chalcopyrite CdSiAs₂ by revTPSS => cell length a 5.920 Å, unit-cell parameter c 10.875 Å; vs experimental value: a = 5.884, c = 10.882 Å (chalcopyrite, 298 K)
tetragonal TlAlPAs (space group I4₁md, No. 109), lattice fixed to that of ScAlPAs by HSE06 hybrid DFT => computed bandgap energy 0.00 eV
monoclinic BaAuSb₃ (space group P2₁/m, No. 11) by r2SCAN+rVV10 => computed E_g^SOC 0.00 eV
orthorhombic SnGeAs₂ (space group Ima2, No. 46) by HSE06 hybrid DFT => computed bandgap energy 0.00 eV
Cs3WF6 (space group P4/mnc) by r2SCAN+U => Curie–Weiss θ -0.32 K
monoclinic Al₅N₂Sb₃ (space group Cm, No. 8) by PET-MAD-S 1.6 (machine-learned potential) => wavenumber of the lowest-lying optical phonon at the Brillouin zone centre (negative if imaginary) 47.75 cm^-1
tetragonal MgGeAs₂ (space group I4̄2d, No. 122), V_As, growth conditions most conducive to defect formation by r2SCAN with HSE06 band edges => defect formation energy at mid-gap 2.12 eV
monoclinic ZnZr₂F₁₁ (space group C2/c, No. 15) by r2SCAN shifted to the HSE06 gap => index of refraction at 589 nm almost perpendicular to the ab-plane 1.57, refractive index n_b at 589 nm 2.03, real part of the refractive index at 589 nm with the electric field 8° off the a axis 2.25